Ga2OF4 (space group P-1) by r2SCAN → magnetic moment per formula unit 0.00 μB
Zr2CN (space group P4/mmm) by r2SCAN → magnetic moment per formula unit 0.00 μB
sodium lanthanum titanate (NaLaTi2O6) (space group R32) by r2SCAN → magnetic moment per formula unit 0.00 μB
Ga7AlSi8O28 (space group P1) by r2SCAN → magnetic moment per formula unit 0.00 μB
La2GeS (space group R-3m) by r2SCAN → magnetic moment per formula unit 0.00 μB
Co3AlF12 (space group Im-3m) by r2SCAN (remark: another spin order may be lower) → magnetic moment per formula unit 12.0 μB
CdZnGe2O6 (space group P21/c) by r2SCAN → magnetic moment per formula unit 0.00 μB
Li2PbHgTe4 (space group I-42m) by r²SCANh → magnetic moment per formula unit 0.00 μB
strontium pyrotantalate (Sr2Ta2O7) (space group Cmcm) by r2SCAN → magnetic moment per formula unit 0.00 μB
Mg3WN4 (space group Pmn21) by r²SCAN+rVV10 → magnetic moment per formula unit 0.00 μB
α-quartz germanium oxide (space group P3121) by r2SCAN → magnetic moment per formula unit 0.00 μB
RbBiTi2O6 (space group R3m) by r²SCAN+rVV10 → magnetic moment per formula unit 0.00 μB